First-principles data

[HSE06+D3] AuBr3 (space group P-1, no. 2), under 3 GPa: longest Au bond length in the first coordination shell = 2.474 angstrom, volume change = -18.04 %